Calculations on BeNa2SiSe4 (I-4) with PET-OMat-S (machine-learned potential) yield a unit cell volume of 387.5 Å³ and a number of atoms in the cell of 16.
Calculations on GaS (No. 186) with r2SCAN+rVV10 yield a unit cell volume of 345.0 Å³ and a number of formula units Z of 8.
With r2SCAN+rVV10, we obtain for LiAg$_2$IBr$_6$ (No. 1) a unit cell volume of 287.1 Å³, a number of atoms in the cell of 10 and a volume per atom of 28.71 Å³.
With GGA-PBE, we obtain for HfB$_2$ (No. 65) a unit cell volume (6 atoms) of 59.95 Å³ and a volume per atom of 9.992 Å³.
With r²SCAN, we obtain for Sc$_6$TeSe$_5$ (No. 187) a unit cell volume (Z = 1) of 253.7 Å³.
Calculations on WP (No. 109) with PET-OMAD-S (machine-learned potential) yield a unit cell volume of 114.3 Å³ and a number of atoms in the cell of 8.
With HSE06+D3(BJ), we obtain for C4H10Br2AuN10 (P-1) a unit cell volume of 314.0 Å³ and a number of atoms in the cell of 27.
With r2SCAN+D3(BJ), we obtain for Hf3SnSe2S6 (C2/m) a unit cell volume of 564.6 Å³, a number of formula units Z of 2 and a volume per atom of 23.53 Å³.
With LAK, we obtain for HfGeO$_4$ (No. 65) a unit cell volume of 132.4 Å³ and a number of formula units Z of 2.
Calculations on Mn3Fe5Co8 (P4/mmm) with r²SCAN yield a unit cell volume (Z = 1) of 184.3 Å³.
With PET-OMAD-S (machine-learned potential), we obtain for Ag$_7$Ga (No. 69) a unit cell volume (32 atoms) of 527.4 Å³.
Calculations on TiBiSc2O6 (R3) with SevenNet-l3i5 (machine-learned potential) yield a unit cell volume (hexagonal axes) of 377.5 Å³ and a number of formula units Z of 3.